rock-salt AgCl in No. 225 / r2SCAN+rVV10 / volume of the conventional unit cell 166.3 Å³ / number of atoms in the cell 8
FeNi in No. 221 / LAK / volume of the conventional unit cell (Z = 1) 24.25 Å³
K4Si23 in No. 223 / rVV10 / volume of the conventional unit cell 1119 Å³ / number of atoms in the cell 54
Si in No. 206 / SCC-DFTB (tight binding) / volume of the conventional unit cell 296.3 Å³ / number of atoms in the cell 16
CuAu5 in No. 155 / PET-OMAD-S (machine-learned potential) / volume of the conventional unit cell (hexagonal axes, 18 atoms) 290.9 Å³
W2MoO2Br11 in P1 / r2SCAN+rVV10 / volume of the conventional unit cell (Z = 4) 1898 Å³
Al2SrO4 in No. 40 / r²SCAN / volume of the conventional unit cell (28 atoms) 385.6 Å³
Cu9NiPt2 in No. 123 / PBEsol / volume of the conventional unit cell 142.6 Å³ / number of atoms in the cell 12
NbTaO5 in No. 6 / PET-OMat-S+D3(BJ) (machine-learned potential) / volume of the conventional unit cell (Z = 1) 98.91 Å³
Ba4As2O in I4mm / MACE-MPA-0 (machine-learned potential) / volume of the conventional unit cell (Z = 2) 476.2 Å³
KBrCl2 in No. 194 / r2SCAN+D3(BJ) / volume of the conventional unit cell 311.1 Å³ / number of atoms in the cell 8
Ba2Mn2O5 in C2 / r²SCAN / volume of the conventional unit cell 774.4 Å³ / number of atoms in the cell 54
GaMoSb in No. 129 / r²SCAN / volume of the conventional unit cell 107.0 Å³ / number of formula units Z 2
K4Zn4As2BiSb in No. 107 / HSE06 / volume of the conventional unit cell (24 atoms) 654.5 Å³
Zn3FeY4 in No. 123 / HSE06 (remark: doubtful: the cell isn't fully relaxed) / volume of the conventional unit cell (Z = 1) 185.0 Å³
Ge3InGaTe6 in No. 160 / rVV10 / volume of the conventional unit cell (hexagonal axes) 982.8 Å³ / number of atoms in the cell 33 / volume per atom 29.78 Å³
Pd4Fe3 in No. 12 / HSE06 / volume of the conventional unit cell (Z = 2) 203.3 Å³
CaEu2Te3 in P-3m1 / r²SCAN / volume of the conventional unit cell (6 atoms) 206.6 Å³
SnFe3 in Pm-3m / HSE06 (remark: doubtful) / volume of the conventional unit cell 58.19 Å³ / number of atoms in the cell 4
Y2Ni3S2 in No. 166 / r²SCAN / volume of the conventional unit cell (hexagonal axes, 21 atoms) 354.5 Å³
Ir5Nb4Ta in No. 123 / r²SCAN / volume of the conventional unit cell 158.4 Å³ / number of atoms in the cell 10
LuPdSn2 in P4/nmm / r²SCAN / volume of the conventional unit cell (Z = 2) 177.4 Å³
LiScSSe in No. 160 / PBEsol / volume of the conventional unit cell (hexagonal axes, 12 atoms) 247.6 Å³
MoZr2HfN4 in No. 156 / LDA / volume of the conventional unit cell 86.94 Å³ / number of atoms in the cell 8